ScNbRu$_2$ [Fm$\bar{3}$m] by DFT (r2SCAN) -> reflectance (450 nm) 56 %, reflectance (550 nm) 55 %, reflectance (633 nm) 56 %, reflectance (650 nm) 56 %
ZrMoO$_5$ [C2/c], (100) surface plane, O termination above O and ZrMoO, from the bulk band edges by DFT (r2SCAN) -> surface ionization energy 7.20 eV
Pa3Si [Pm-3m] by DFT (r2SCAN) -> density 13.67 g/cm³, energy above competing phases 7 meV/atom, cohesive energy 6.27 eV/atom, states at Fermi level 1.86 per eV per atom
MgIr$_4$Zn$_2$Sn [P4/mmm] by DFT (r2SCAN) -> absorption of a small sphere in water (400 to 700 nm) 17 μm²/μm³, absorption of a small sphere in water (700 to 1350 nm) 8.5 μm²/μm³
scheelite zirconium germanate, oxygen vacancy (V$_{\mathrm{O}}$) by r2SCAN with HSE06 band edges (remark: further charges may be stable) -> transition level above valence band (+2/0) 2.84 eV, transition level below conduction band (+2/0) 2.94 eV
V$_2$C/Si(110) Schottky junction by DFT (r2SCAN) -> interface energy 1.40 J/m²
Rb$_2$Rh$_3$S$_4$ [Fmmm] by r2SCAN shifted to the HSE06 gap -> refractive index at long wavelengths 2.62, electronic permittivity 6.85, refractive index at 589 nm 3.02, birefringence at long wavelengths 0.362, birefringence at 589 nm 0.669, onset of direct absorption at 1 per μm 1.86 eV
GaSb(110) covered by NiAs(10$\bar{1}$0) by r2SCAN+rVV10 (remark: this method failed a lab check: work of separation) -> work of separation 0.80 J/m²
La$_2$MnO$_4$ [I4/mmm] by PET-OMat-S (machine-learned potential) (remark: not the ground state) -> lowest optical phonon at the zone centre (negative if imaginary) 110.2 cm⁻¹
V$_4$CrMn$_5$ [P4/mmm] by DFT (r2SCAN) -> unscreened plasma energy of free electrons 4.33 eV, lowest plasmon 15.47 eV, sunlight absorbed by an opaque piece 47 %, daylight through a 10 nm film 27 %, width of hyperbolic range 0.00 eV, mean interband ε2 from 800 to 2500 nm 20
magnesia, sodium-aluminum pair (Na$_{\mathrm{Mg}}$–Al$_{\mathrm{Mg}}$) by hybrid DFT (HSE06) (remark: shallow levels aren't counted) -> only stable charge 0 e
SrGaB$_2$O$_6$ [R$\bar{3}$], (0001) in-plane biaxial strain of -1% by PET-OMat-S (machine-learned potential) -> energy relative to the unstrained cell 1.599 meV/atom, mean in-plane stress, positive in tension -2.195 GPa
ordered In$_{0.875}$Al$_{0.125}$Sb [F$\bar{4}$3m] by r2SCAN+rVV10 and r2SCAN -> electron Frohlich coupling 0.031, electron polaron binding 0.72 meV, electron polaron mass 0.024 m_e, hole Frohlich coupling 0.119, hole polaron binding 2.8 meV
ordered Ge$_{3.5}$Si$_{2.5}$C [R3m] by DFT-PBEsol -> elastic Debye temperature 445.3 K
SrPdCd$_2$ [Cmcm] by DFT (r2SCAN) -> nearest neighbours (Pd–Cd) 2.83 Å, nearest neighbours (Sr–Pd) 3.03 Å
NaCaAsO4 [I-4] by SevenNet-0 (machine-learned potential) -> bulk modulus 37 GPa